First-principles data

CaCuSF in P4/nmm / r2SCAN / quadrupole coupling size (Cu) 1.11 MHz / highest NQR line (Cu) 0.555 MHz / field gradient Vzz (S) 0.59 ×10²¹ V/m² / field gradient's asymmetry (S) 0.00 / quadrupole coupling size (S) 0.996 MHz / highest NQR line (S) 0.498 MHz
ZrCuGe in Pnma / r2SCAN / quadrupole coupling size (Cu) 7.54 MHz / highest NQR line (Cu) 3.98 MHz / field gradient Vzz (Ge) 7.20 ×10²¹ V/m² / field gradient's asymmetry (Ge) 0.20 / quadrupole coupling size (Ge) 34.1 MHz / highest NQR line (Ge) 5.67 MHz
Pd2CuAu in P4/mmm / r2SCAN / quadrupole coupling size (Cu) 0.331 MHz / highest NQR line (Cu) 0.166 MHz
SrLa2Si2 in P4/mbm / r2SCAN / quadrupole coupling size (La) 53.0 MHz / highest NQR line (La) 11.2 MHz / field gradient Vzz (Si) 2.63 ×10²¹ V/m² / field gradient's asymmetry (Si) 0.19
Na2BiNpO6 in P2_1/c / r2SCAN / quadrupole coupling size (Bi) 52.3 MHz / highest NQR line (Bi) 8.15 MHz
BaCuAgSb2 in P4/nmm / r²SCAN+rVV10 / quadrupole coupling size (Cu) 10.2 MHz / highest NQR line (Cu) 5.11 MHz / field gradient Vzz (Ag) -0.69 ×10²¹ V/m² / field gradient's asymmetry (Ag) 0.00
BaCoF5 in P2_12_12_1 / r²SCAN+U / quadrupole coupling size (Co) 184 MHz / highest NQR line (Co) 39.4 MHz
BiSbO3 in R-3 / r²SCAN+rVV10 / quadrupole coupling size (Sb) 549 MHz / highest NQR line (Sb) 165 MHz / field gradient Vzz (O) -5.71 ×10²¹ V/m² / field gradient's asymmetry (O) 0.72 / quadrupole coupling size (O) 3.53 MHz / highest NQR line (O) 0.978 MHz
NbMnP2 in Pnma / r2SCAN / quadrupole coupling size (Mn) 12.8 MHz / highest NQR line (Mn) 3.78 MHz
Sr2Cr2O7 in C2/m / r²SCAN+U / quadrupole coupling size (Cr) 13.8 MHz / highest NQR line (Cr) 7.79 MHz
Mg2HfTaN4 in P2/m / r2SCAN / quadrupole coupling size (Ta) 402 MHz / highest NQR line (Ta) 81.8 MHz
Ca2Ru2Ga in Immm / r2SCAN / quadrupole coupling size (Ru) 127 MHz / highest NQR line (Ru) 37.9 MHz / field gradient Vzz (Ga) 12.0 ×10²¹ V/m² / field gradient's asymmetry (Ga) 0.48 / quadrupole coupling size (Ga) 49.7 MHz / highest NQR line (Ga) 25.8 MHz
BaMgRhAl2 in P4/mmm / r2SCAN / quadrupole coupling size (Mg) 20.0 MHz / highest NQR line (Mg) 5.99 MHz / field gradient Vzz (Rh) 0.64 ×10²¹ V/m² / field gradient's asymmetry (Rh) 0.00 / field gradient Vzz (Al) -6.23 ×10²¹ V/m² / field gradient's asymmetry (Al) 0.23
BaLaCu2O5 in P4/mmm / r2SCAN / quadrupole coupling size (La) 58.8 MHz / highest NQR line (La) 12.6 MHz / field gradient Vzz (Cu) -4.44 ×10²¹ V/m² / field gradient's asymmetry (Cu) 0.00 / quadrupole coupling size (Cu) 23.6 MHz / highest NQR line (Cu) 11.8 MHz
HfCr4Al in F-43m / r2SCAN / quadrupole coupling size (Cr) 11.9 MHz / highest NQR line (Cr) 6.49 MHz / field gradient Vzz (Al) -0.42 ×10²¹ V/m² / field gradient's asymmetry (Al) 0.53 / quadrupole coupling size (Al) 1.49 MHz / highest NQR line (Al) 0.427 MHz
AgCN (silver cyanide) in R3m / r²SCAN+rVV10 / quadrupole coupling size (N) 2.66 MHz / highest NQR line (N) 1.99 MHz